DFT results

crystal	space group	system	functional	remark	surface EA (semi-local DFT) [eV]	surface ionisation energy I at the semilocal level [eV]
CaLaAlO₄(110) slab	I4mm	-	r²SCAN+rVV10	about 1.4 eV less on a face of like energy	2.67	6.07
Si4TeS3	Pmn21	(100) surface	r²SCAN+rVV10	-	4.41	4.68